Calculated properties

formula, symmetry, method, remark, result
trigonal GeSb2Te4, -, rev-vdW-DF2, -, conventional cell volume (hexagonal axes) 653.7 Å³; number of atoms in the cell 21; volume per atom 31.13 Å³
trigonal Gd2Ca2O5, P-3, r²SCAN, -, volume of the conventional unit cell 405.3 Å³; number of formula units Z 3
cubic Ga4SbBi3, P-43m, PBEsol, -, unit cell volume 247.1 Å³; number of formula units Z 1; volume per atom 30.88 Å³
monoclinic ReNb2Te6, C2/m, rev-vdW-DF2, -, volume of the conventional unit cell (Z = 2) 472.0 Å³
MgCd2HgSSe3, Pm, PET-OMAD-S (machine-learned potential), -, volume of the conventional unit cell 215.0 Å³; number of atoms in the cell 8
hexagonal AgCsTe, P-6m2, HSE06, -, unit-cell volume (3 atoms) 114.7 Å³
rhombohedral Bi2Te3, R-3m, PBE, -, cell volume (hexagonal axes) 553.8 Å³; number of atoms in the cell 15
monoclinic SnGeSe2, P21/m, rev-vdW-DF2, -, unit-cell volume (8 atoms) 204.7 Å³; volume per atom 25.59 Å³
AgAu5Ga2, I4/mmm, HISS, doubtful: it relaxed to a cell whose proportions differ from the given one's by over 8%, conventional cell volume 273.2 Å³; number of formula units Z 2
BeZn3S4, P3m1, PET-MAD-S 1.6+D3(BJ) (machine-learned potential), -, unit cell volume (Z = 1) 144.2 Å³
cubic BaCl2, -, PBE, -, unit-cell volume 405.1 Å³; number of atoms in the cell 12
monoclinic In4PH4I5, P2, r2SCAN+rVV10, -, unit-cell volume (Z = 1) 393.4 Å³